Calculated properties

Within GFN1-xTB (tight binding), Ge7 Si1 (space group Cmm2, No. 35) is found to have a cell volume V of 768.2 Å³, a number of formula units Z of 4 and a volume per atom of 24.01 Å³.